Simulation summary

* SnSiSe3 (P21/c): r²SCAN+rVV10 directionally averaged hole effective mass (harmonic mean) 0.724 m_0, maximum zone-centre phonon frequency ω_max of the modelled cell 483.3 cm⁻¹
* CsTlBa2Br6 (R3): r²SCAN-L (remark: doubtful) directionally averaged hole effective mass (harmonic mean) 7.417 m_0
* FrBe2BO3F2 (R32, No. 155): rSCAN directionally averaged hole effective mass (harmonic mean) 2.309 m_0
* Ga2Al4P3Sb3 (P-4m2, No. 115), (001) biaxial strain, ε = -2.4%: rMGGAC directionally averaged hole effective mass (harmonic mean) 0.274 m_0
* C18H8B2N4O4 (P-1, No. 2), at 1 gigapascals: HSEsol (remark: doubtful) directionally averaged hole effective mass (harmonic mean) 0.976 m_0
* InScZnO4 (R3m, No. 160), (0001) biaxial strain, ε = +2%: WC directionally averaged hole effective mass (harmonic mean) 0.665 m_0, strain energy per atom 8.918 meV/atom, ⟨σ_∥⟩ (tension positive) 5.543 GPa
* ordered In0.5Al0.5N (P3m1, No. 156): GGA-PBEsol directionally averaged hole effective mass (harmonic mean) 0.401 m_0
* Rb4SnPbAs4 (I222, No. 23): optB88-vdW directionally averaged hole effective mass (harmonic mean) 1.069 m_0, maximum zone-centre phonon frequency ω_max of the modelled cell 195.0 cm⁻¹, ΔH_mix relative to Rb2SnAs2 (Ibam) and Rb2PbAs2 (Ibam) 0.566 meV/atom
* ordered In0.5Ga0.5S0.25Se0.75 (Pm, No. 6): r²SCAN+D3(BJ) directionally averaged hole effective mass (harmonic mean) 0.309 m_0
* coesite (silicon dioxide), -0.8% strain applied along the [001] axis: r²SCAN directionally averaged hole effective mass (harmonic mean) 3.363 m_0, strain energy per atom 0.391 meV/atom, stress along the uniaxial loading direction (positive for tension) -1.029 GPa
* ordered CdCl1.5Br0.5 (Pmm2, No. 25): rVV10 (remark: doubtful) directionally averaged hole effective mass (harmonic mean) 4.426 m_0
* Al2SiGeTe6 (Cm): r²SCAN directionally averaged hole effective mass (harmonic mean) 0.363 m_0